Within DFT-r2SCAN, Ta2Be3Al (space group P63/mmc) is found to have a unit cell volume (Z = 2) of 149.9 Å³ and a volume per atom of 12.49 Å³.
rock-salt lead selenide (space group Fm-3m) was studied in DFT-PBEsol, where its cell volume equals 227.3 Å³, its number of formula units Z equals 4 and its volume per atom equals 28.41 Å³.
Within vdW-DF-C09, L12 PtNi3 is found to have a cell volume V (4 atoms) of 46.90 Å³.
Sn6HfBa7O21 (space group R-3m) was studied in DFT-HSE06, where its cell volume (hexagonal axes, Z = 3) equals 1478 Å³ and its volume per atom equals 14.08 Å³.
TiKTe2 (space group P2/c) was studied in DFT-r2SCAN, where its volume of the conventional unit cell (Z = 4) equals 485.8 Å³.
CdMgAg4La2 (space group P4/mmm) was studied in DFT-PBEsol, where its unit cell volume (8 atoms) equals 180.4 Å³ and its volume per atom equals 22.55 Å³.
RuLa3Si (space group Pm-3m) was studied in vdW-DF-cx, where its cell volume (5 atoms) equals 152.6 Å³.
CoGa35N36 (space group P3m1) was studied in DFT-r2SCAN, where its volume of the unit cell equals 818.6 Å³ and its number of formula units Z equals 1.
Within rev-vdW-DF2, TiSnP2I2 (space group Pm) is found to have a volume of the conventional unit cell (6 atoms) of 169.1 Å³.
Within DFT-r2SCAN, Zn4Mg3Sc (space group P4/mmm) is found to have a cell volume V (Z = 1) of 140.0 Å³.
VNbTa4N6 (space group P-6) was studied in DFT (LDA), where its unit cell volume equals 128.7 Å³ and its number of atoms in the cell equals 12.
CoPd (space group P-6m2) was studied in DFT-r2SCAN, where its unit cell volume equals 105.1 Å³, its number of formula units Z equals 4 and its volume per atom equals 13.14 Å³.
α-Sr3P2O8 was studied in DFT-PBEsol, where its unit cell volume (hexagonal axes) equals 492.5 Å³ and its number of atoms in the cell equals 39.
Tl4KSe2I (space group I4/mcm) was studied in r2SCAN+rVV10, where its cell volume equals 1014 Å³ and its number of atoms in the cell equals 32.
Ga4InBAs6 (space group P3m1) was studied in DFT-PBEsol, where its cell volume V (12 atoms) equals 264.1 Å³ and its volume per atom equals 22.01 Å³.
CaIrPtO6 (space group P312) was studied in DFT-PBEsol, where its unit cell volume (9 atoms) equals 115.2 Å³ and its volume per atom equals 12.80 Å³.
Within MACE-MPA-0 (machine-learned potential), Pt6Te3Se (space group R3) is found to have a conventional cell volume (hexagonal axes) of 627.7 Å³ and a number of formula units Z of 3.
Ti6MoSn (space group Pm-3) was studied in DFT-r2SCAN, where its unit cell volume equals 138.0 Å³ and its number of formula units Z equals 1.
dirhodium phosphide (space group Fm-3m) was studied in rSCAN, where its unit-cell volume (12 atoms) equals 169.2 Å³.
Within DFT-PBE, NiCrP (space group Pnma) is found to have a cell volume of 138.5 Å³, a number of atoms in the cell of 12 and a volume per atom of 11.54 Å³.
Within r2SCAN+U, Sr4MgV3O13 (space group P-1) is found to have a cell volume of 628.3 Å³ and a number of atoms in the cell of 42.
zircon-type yttrium chromate(V) was studied in SCAN, where its conventional cell volume equals 314.4 Å³ and its number of atoms in the cell equals 24.
Within DFT-r2SCAN, Ga3ZnHgAs3Se2 (space group Cm) is found to have a unit cell volume (20 atoms) of 478.0 Å³.
SnSr2Ba3S6 (space group C2) was studied in DFT-r2SCAN, where its conventional cell volume equals 723.6 Å³ and its number of atoms in the cell equals 24.